Computed values

TiCo6Ge3Si3 in P3m1 by PBE -> cell volume 160.9 Å³, number of atoms in the cell 13
Cs$_{3}$Sb in P6$_{3}$/mmc, No. 194 by CHGNet 0.3.0 (machine-learned potential) -> cell volume (Z = 2) 451.8 Å³
Gd$_{2}$CoAl$_{4}$Si$_{2}$ in I4/mmm, No. 139 by PBEsol -> cell volume 319.8 Å³, number of atoms in the cell 18
Zr$_{2}$Ir$_{2}$SnTe in P$\bar{4}$m2, No. 115 by r²SCAN -> cell volume 127.4 Å³, number of atoms in the cell 6
CaAlF6 in Fm-3m by PET-MAD-S 1.6 (machine-learned potential) -> cell volume 527.4 Å³, number of formula units Z 4
In5AlN6 in Pmm2 by r²SCAN -> cell volume 175.4 Å³, number of formula units Z 1
Ca$_{2}$GaAl$_{3}$ in Pmm2, No. 25 by r²SCAN -> cell volume 136.9 Å³, number of formula units Z 1
HgTe in Pmma, No. 51 by r2SCAN+rVV10 -> cell volume (28 atoms) 983.6 Å³
KGeNO in Pca2$_{1}$, No. 29 by PBEsol -> cell volume 242.1 Å³, number of atoms in the cell 16, volume per atom 15.13 Å³
orthorhombic Sb$_{2}$Se$_{3}$ by LDA -> cell volume (Z = 4) 522.3 Å³
IrIn in Pm$\bar{3}$m, No. 221 by PBEsol -> cell volume (Z = 1) 33.14 Å³, volume per atom 16.57 Å³
Pt$_{4}$NiAl$_{3}$ in P3m1, No. 156 by PBEsol -> cell volume (Z = 1) 113.9 Å³, volume per atom 14.23 Å³
Gd$_{3}$As$_{2}$Te in C2/m, No. 12 by r²SCAN -> cell volume (24 atoms) 648.0 Å³
Mg$_{2}$VRh$_{4}$Al in Fd$\bar{3}$m, No. 227 by PBEsol -> cell volume 1755 Å³, number of formula units Z 16
ordered Cs$_{0.5}$Li$_{0.5}$BeI$_{1.5}$Br$_{1.5}$ in P1, No. 1 by r2SCAN+rVV10 -> cell volume 317.5 Å³, number of atoms in the cell 10
wurtzite ZnTe in P63mc by BEEF-vdW -> cell volume (Z = 2) 120.9 Å³
In$_{2}$AlN$_{3}$ in P3m1, No. 156 by PET-OMAD-S+D3(BJ) (machine-learned potential) -> cell volume (6 atoms) 81.15 Å³
Gd$_{3}$Pt$_{5}$Se in I4/mmm, No. 139 by r²SCAN -> cell volume (Z = 4) 725.4 Å³
Ca$_{4}$MgIr in C2/c, No. 15 by r²SCAN -> cell volume 750.5 Å³, number of atoms in the cell 24
AlP in I$\bar{4}$3d, No. 220 by r²SCAN -> cell volume 475.7 Å³, number of atoms in the cell 24
Sc$_{3}$Hf$_{2}$B$_{4}$C$_{2}$H$_{2}$ in R$\bar{3}$m, No. 166 by r²SCAN -> cell volume (hexagonal axes, 39 atoms) 413.0 Å³
WZ GaAs by MACE-MPA-0 (machine-learned potential) -> cell volume 94.81 Å³, number of atoms in the cell 4
KNbO$_{3}$ in P4mm, No. 99 by r2SCAN+rVV10 -> cell volume 64.15 Å³, number of atoms in the cell 5
Y$_{2}$PdPtAs$_{2}$ in Pmc2$_{1}$, No. 26 by MACE-MPA-0 (machine-learned potential) -> cell volume 243.9 Å³, number of atoms in the cell 12